{"formula": "fcc silver", "case": "at 10 GPa", "observed": "Ag (cubic close-packed, Fm-3m) at ambient pressure: density 10.5 g/cm³; Ag (fcc, Fm-3m) at ambient pressure: a = 4.09 Å", "xc": "GGA-PBEsol", "lattice parameter a [Å]": 3.962, "calculated density [g/cm^3]": 11.52, "nearest-neighbor distance averaged over all atoms [Å]": 2.802, "shortest center-to-vertex distance in the Ag coordination polyhedron [Å]": 2.802, "maximum first-shell bond length around silver [Å]": 2.802, "ΔV/V0 [%]": -6.655}
{"formula": "γ-MoC", "sg": "P-6m2", "case": "at 15 GPa", "observed": "MoC (WC type, P-6m2) at ambient pressure: density 8.774 g/cm³ (298 K, theoretical, from lattice constants); MoC (γ, hexagonal, P-6m2) at ambient pressure: a = 2.898, c = 2.809 Å (possibly oxygen-stabilised)", "xc": "GGA-PBEsol", "lattice parameter a [Å]": 2.852, "unit-cell edge length c [Å]": 2.778, "calculated density [g/cm^3]": 9.163, "nearest-neighbor distance averaged over all atoms [Å]": 2.154, "shortest center-to-vertex distance in the C coordination polyhedron [Å]": 2.154, "maximum first-shell bond length around carbon [Å]": 2.154}
{"formula": "hexagonal close-packed lutetium", "observed": "a = 3.5, c = 5.5 Å (293 K), density 9842 kg/m³ (hexagonal)", "xc": "GGA-PBEsol", "lattice parameter a [Å]": 3.446, "unit-cell edge length c [Å]": 5.353, "calculated density [g/cm^3]": 10.56, "nearest-neighbor distance averaged over all atoms [Å]": 3.335, "shortest center-to-vertex distance in the Lu coordination polyhedron [Å]": 3.335, "maximum first-shell bond length around lutetium [Å]": 3.446}
{"formula": "PtTaS4", "sg": "P2/m, #10", "xc": "r2SCAN+D3(BJ)", "lattice parameter a [Å]": 5.660, "cell parameter along the b axis [Å]": 3.510, "unit-cell edge length c [Å]": 6.001, "calculated density [g/cm^3]": 7.025, "nearest-neighbor distance averaged over all atoms [Å]": 2.422, "β (conventional cell) [degrees]": 90.27}
{"formula": "ceria (CeO2)", "sg": "Fm-3m, #225", "case": "at 5 GPa", "observed": "CeO2 (Fm-3m) at ambient pressure: density 7.1 g/cm³ (theoretical density); CeO2 (fluorite, Fm-3m) at ambient pressure: a = 5.411 Å (powder, after six TPR/OSC redox cycles, XRD)", "xc": "GGA-PBEsol", "lattice parameter a [Å]": 5.354, "calculated density [g/cm^3]": 7.449, "nearest-neighbor distance averaged over all atoms [Å]": 2.318, "shortest center-to-vertex distance in the O coordination polyhedron [Å]": 2.318, "maximum first-shell bond length around oxygen [Å]": 2.318, "ΔV/V0 [%]": -2.417}
{"formula": "white tin (tin)", "case": "-0.8% biaxial strain in the (001) plane", "observed": "unstrained Sn (tetragonal, I41/amd): a = 5.832, c = 3.182 Å (powder, 298 K, X-ray diffraction); unstrained Sn (white tin, I41/amd): density 7.3 g/cm³ (293 K)", "xc": "GGA-PBEsol", "lattice parameter a [Å]": 5.782, "unit-cell edge length c [Å]": 3.178, "calculated density [g/cm^3]": 7.422, "nearest-neighbor distance averaged over all atoms [Å]": 2.998, "shortest center-to-vertex distance in the Sn coordination polyhedron [Å]": 2.998, "maximum first-shell bond length around tin [Å]": 3.178}
{"formula": "ZrSSe", "case": "2D sheet, two layers, turned 180°, S over S", "xc": "PBE+D3(BJ)", "lattice parameter a [Å]": 3.698, "nearest-neighbor distance averaged over all atoms [Å]": 2.601, "vertical distance between the top and bottom atoms [Å]": 9.040, "vertical separation of the two layer centers [Å]": 5.990}
{"formula": "NbMo5Pt2", "sg": "P-4m2", "xc": "r²SCAN", "lattice parameter a [Å]": 5.007, "unit-cell edge length c [Å]": 5.034, "calculated density [g/cm^3]": 12.67, "nearest-neighbor distance averaged over all atoms [Å]": 2.575}
{"formula": "BiSbSeTe2", "sg": "R3m", "xc": "PBE+D3(BJ)", "lattice parameter a [Å]": 4.241, "unit-cell edge length c [Å]": 29.27, "calculated density [g/cm^3]": 7.264, "nearest-neighbor distance averaged over all atoms [Å]": 2.977, "average spacing between neighboring layers [Å]": 9.758}
{"formula": "B1 scandium nitride", "observed": "a = 4.502 Å (rocksalt), density 4.21 g/cm³ (cubic, theoretical (fully dense) density)", "xc": "GGA-PBEsol", "lattice parameter a [Å]": 4.466, "calculated density [g/cm^3]": 4.397, "nearest-neighbor distance averaged over all atoms [Å]": 2.233}
{"formula": "In4P2AsSb", "sg": "R3m", "xc": "GGA-PBE", "lattice parameter a [Å]": 4.371, "unit-cell edge length c [Å]": 42.97}
{"formula": "Zn2Mg2SSe3", "sg": "P3m1, #156", "case": "+1% biaxial strain in the (0001) plane", "xc": "GGA-PBEsol", "lattice parameter a [Å]": 4.079, "unit-cell edge length c [Å]": 13.12, "calculated density [g/cm^3]": 3.936, "nearest-neighbor distance averaged over all atoms [Å]": 2.445, "shortest center-to-vertex distance in the Zn coordination polyhedron [Å]": 2.326, "maximum first-shell bond length around zinc [Å]": 2.480}